monoclinic copper niobium sulfide CuNb2S6 [C2/m, #12] / r2SCAN+rVV10 / absolute value of the nuclear quadrupole coupling constant of niobium: 43.0 MHz / highest-frequency Nb NQR line: 6.83 MHz
O3-NaCrO2 / r2SCAN+U / Bader volume averaged over Na sites: 7.4 Å³ / Bader volume averaged over Cr sites: 7.8 Å³ / Bader volume averaged over O sites: 12.7 Å³
orthorhombic intermetallic BaCa2 [Immm, #71] / DFT (r2SCAN) / enthalpy of formation: 0.03 eV atom⁻¹
trigonal CsAgSiF6 [P312, #149] / DFT (r2SCAN) / electron effective mass: 0.70 m_0
NaCuMnTe2 [P3m1] / r2SCAN+rVV10 / valence-band separation Ev1 − Ev2 within the VBM spin channel: 0.02 eV
LiBiO2 [P4/nmm] / rev-vdW-DF2 / D_calc: 7.35 g cm⁻³ / signed distance to the hull of all other phases (positive above): 41 meV atom⁻¹
rhombohedral cesium lead neptunium sulfide Cs2PbNp3S8 [R3m, #160] / r2SCAN+rVV10 / effective mass of holes in the a–b plane: 16 m_0
rhombohedral Nb4C3N [R-3m, #166] / DFT (r2SCAN) / signed distance to the hull of all other phases (positive above): 21 meV atom⁻¹ / electronic density of states at the Fermi level N(EF): 0.27 per eV per atom
VPt3 [Pm-3m], +1.5% uniaxial strain along [001] / DFT (r2SCAN) (remark: without LO-TO splitting) / highest-frequency Γ mode without LO–TO splitting: 186 cm^-1
zinc-blende CdSe, bromine-for-selenium substitution / r2SCAN+rVV10 with HSE06 band edges (remark: further charges may be stable) / donor level (+1/0) above Ev: 1.51 eV / donor level (+1/0) below Ec: 0.01 eV
rhombohedral sodium lithium strontium bromide NaLiSr2Br6 [R3, #146] / r2SCAN with spin–orbit coupling / valence-band spin-splitting energy: 0.00 meV / spin splitting of the conduction band: 0.00 meV
tetragonal intermetallic Mg2GaSn3 [P4/mmm, #123] / DFT (r2SCAN) / 5p orbital population per Sn atom (occupied states): 2.9 / barycentre of the filled part of the Sn 5p band referenced to the Fermi energy: -3.08 eV